According to r²SCAN, calcium tetrafluoroborate (space group No. 15) has a unit-cell volume (Z = 4) of 676.3 Å³.

At the r²SCAN+D4 level, SrTa2O6 (space group Pnma) shows a cell volume of 471.6 Å³ and a number of formula units Z of 4.

According to PBE, bismuth orthosilicate (space group No. 215) has a unit cell volume (19 atoms) of 539.8 Å³.

According to r²SCAN, Sr3AlWN5 (space group P-1) has a unit cell volume (20 atoms) of 337.0 Å³ and a volume per atom of 16.85 Å³.

According to r²SCAN, TaGa3 (space group No. 191) has a cell volume V (4 atoms) of 63.60 Å³.

At the r²SCAN+rVV10 level, Ge2SeTe (space group Pmc21) shows a volume of the conventional unit cell of 209.3 Å³ and a number of formula units Z of 2.

At the r²SCAN level, Hg2SnSiP4 (space group No. 82) shows a unit cell volume of 371.7 Å³ and a number of atoms in the cell of 16.

According to PBE, KTlF4 (space group I41/a) has a unit cell volume (24 atoms) of 419.3 Å³.

At the LDA level, AlSiTe3 (space group No. 162) shows a unit-cell volume (Z = 2) of 280.5 Å³.

According to r²SCAN, GeTa2MoO10 (space group No. 8) has a unit cell volume of 470.7 Å³, a number of formula units Z of 2 and a volume per atom of 16.81 Å³.

According to PET-OMAD-S (machine-learned potential), Ir4AlGa3 (space group Im-3m) has a unit cell volume of 218.4 Å³, a number of formula units Z of 2 and a volume per atom of 13.65 Å³.

According to PBE, Al2InGaO6 (space group No. 146) has a cell volume V (hexagonal axes, 30 atoms) of 300.3 Å³.

At the revPBE+D3(BJ) level, LiIn (space group No. 221) shows a volume of the unit cell (Z = 1) of 36.03 Å³.

According to PBEsol, InGa6As7 (space group No. 160) has a volume of the conventional unit cell (hexagonal axes, Z = 3) of 985.3 Å³.

According to r²SCAN, Na3Cu3P2Se2S6 (space group No. 1) has a unit-cell volume of 334.8 Å³ and a number of formula units Z of 1.

At the vdW-DF2 level, Rb5Cl4I (space group C2/m) shows a unit cell volume of 794.7 Å³ and a number of formula units Z of 2.